Computed values

crystal, space group, method, result
CaAl2HfO6, Pmn21, r2SCAN, magnetic moment 0.00 μB/formula unit
Ti4MnInGa2, No. 47, r2SCAN, total magnetic moment 0.00 μB per formula unit
Yb3Cu2O4Br2, No. 139, r²SCAN+rVV10, total magnetic moment per formula unit 0.94 μB
Mn2ReN3, No. 194, r2SCAN, total spin moment 0.00 μB/formula unit
Sc3Ti2Sn3, No. 193, r2SCAN, magnetic moment 2.93 μB/formula unit
Sc5NiRh4, No. 123, r2SCAN, magnetic moment per formula unit 0.00 μB
Mn16Rh15AgSi16, Cm, r2SCAN, magnetic moment 60.84 μB/formula unit
TiVC2, No. 12, r2SCAN, net magnetic moment 0.00 μB per formula unit